Calculated properties

Calculations on rhombohedral Zn2Ga3AlO8 (R-3m, rhombohedral) with GGA-PBEsol yield a cell volume (hexagonal axes) of 426.5 Å³ and a number of formula units Z of 3.
Calculations on tetragonal LaCu4AsP2 (P4/nmm, tetragonal) with r²SCAN yield a cell volume of 255.0 Å³ and a number of atoms in the cell of 16.
Calculations on rhombohedral Sn4GeS10 (R-3m, rhombohedral) with r²SCAN+rVV10 yield a cell volume (hexagonal axes) of 2641 Å³ and a number of formula units Z of 6.
With SevenNet-l3i5 (machine-learned potential), we obtain for rhombohedral BaNiGa2 (R-3m, rhombohedral) a cell volume (hexagonal axes, 12 atoms) of 280.0 Å³.
Calculations on orthorhombic Sc5As2Se2 (Cmce, orthorhombic) with r²SCAN yield a cell volume of 708.1 Å³, a number of formula units Z of 4 and a volume per atom of 19.67 Å³.
Calculations on tetragonal TiCoNi2Al4 (P4/mmm, tetragonal) with r²SCAN yield a cell volume (8 atoms) of 101.7 Å³.
With PET-MAD-S 1.6 (machine-learned potential), we obtain for orthorhombic WMoSi (Pmmn, orthorhombic) a cell volume of 88.62 Å³ and a number of atoms in the cell of 6.
With r²SCAN, we obtain for tetragonal ordered Mg0.8Hg0.2S (I4/m, tetragonal) a cell volume of 369.2 Å³, a number of atoms in the cell of 20 and a volume per atom of 18.46 Å³.
With PET-MAD-S 1.6+D3(BJ) (machine-learned potential), we obtain for orthorhombic PbSi2C3 (Imm2, orthorhombic) a cell volume (12 atoms) of 149.7 Å³ and a volume per atom of 12.47 Å³.
With TPSS, we obtain for tetragonal FrLiHgS2 (I-4m2, tetragonal) a cell volume of 267.7 Å³ and a number of formula units Z of 2.
Calculations on trigonal Sc2AlN3 (P3m1, trigonal) with GGA-PBEsol yield a cell volume (Z = 1) of 77.68 Å³.
Calculations on monoclinic ordered Bi2Sn0.5Si0.5O5 (Cm, monoclinic) with GGA-PBEsol yield a cell volume of 471.0 Å³ and a number of atoms in the cell of 32.
With r²SCAN, we obtain for La16RuO16Se3S8 (Cm) a cell volume of 1812 Å³ and a number of atoms in the cell of 88.
With GGA-PBEsol, we obtain for orthorhombic TiMo5IrAg (Pmm2, orthorhombic) a cell volume (Z = 1) of 122.5 Å³ and a volume per atom of 15.31 Å³.
With mBEEF, we obtain for rhombohedral CaSnTe2 (R-3m, rhombohedral) a cell volume (hexagonal axes) of 397.8 Å³ and a number of atoms in the cell of 12.
With MS0, we obtain for MgAu2SiS2Se2 (C2) a cell volume of 392.8 Å³, a number of formula units Z of 2 and a volume per atom of 24.55 Å³.
Calculations on RhIrP (P42/mmc) with r²SCAN yield a cell volume of 84.42 Å³ and a number of formula units Z of 2.
Calculations on PaPtP (Cc) with r²SCAN yield a cell volume of 229.6 Å³ and a number of atoms in the cell of 12.
With SG4, we obtain for rhombohedral Ga5Al2As5Sb2 (R3m, rhombohedral) a cell volume (hexagonal axes) of 1021 Å³, a number of atoms in the cell of 42 and a volume per atom of 24.32 Å³.
With r²SCAN, we obtain for trigonal NaGaP (P-3m1, trigonal) a cell volume of 145.1 Å³ and a number of atoms in the cell of 6.
Calculations on tetragonal Al5PSb4 (I-4, tetragonal) with LAK yield a cell volume of 568.3 Å³ and a number of formula units Z of 2.
Calculations on tetragonal Ta3Tl (P4/mmm, tetragonal) with r²SCAN+rVV10+SOC yield a cell volume of 74.48 Å³ and a number of formula units Z of 1.
Calculations on tetragonal NiAu3 (I4/mmm, tetragonal) with vdW-DF-C09 yield a cell volume of 124.3 Å³, a number of formula units Z of 2 and a volume per atom of 15.53 Å³.
With HSE06+D3, we obtain for orthorhombic AgC2N3 (silver(I) dicyanamide) (Cmcm, orthorhombic) a cell volume (Z = 4) of 370.2 Å³.